Simulation summary

the Rh-Ir compound Rh7Ir3 in C2/m was studied in r²SCAN, where its imaginary dielectric function ε_2 (interband only) at 0.5 eV equals 131, its imaginary dielectric function ε_2 (interband only) at 0.75 eV equals 70, its imaginary dielectric function ε_2 (interband only) at 1 eV equals 55, its imaginary dielectric function ε_2 (interband only) at 1.25 eV equals 50, its imaginary dielectric function ε_2 (interband only) at 1.5 eV equals 48 and its imaginary dielectric function ε_2 (interband only) at 2 eV equals 35.

PaPdSi (protactinium palladium silicide) in P3m1 was studied in r²SCAN, where its imaginary dielectric function ε_2 (interband only) at 3 eV equals 13 and its imaginary dielectric function ε_2 (interband only) at 5 eV equals 13.

Within r²SCAN, Ti4C3 (titanium carbide) in R-3m is found to have an imaginary dielectric function ε_2 (interband only) at 3 eV of 15 and an imaginary dielectric function ε_2 (interband only) at 5 eV of 8.9.

BaMgZn2Si2 (barium magnesium zinc silicide) in P-3m1 was studied in r²SCAN, where its imaginary dielectric function ε_2 (interband only) at 0.5 eV equals 21, its imaginary dielectric function ε_2 (interband only) at 0.75 eV equals 14, its imaginary dielectric function ε_2 (interband only) at 1 eV equals 15, its imaginary dielectric function ε_2 (interband only) at 1.25 eV equals 14, its imaginary dielectric function ε_2 (interband only) at 1.5 eV equals 14 and its imaginary dielectric function ε_2 (interband only) at 2 eV equals 19.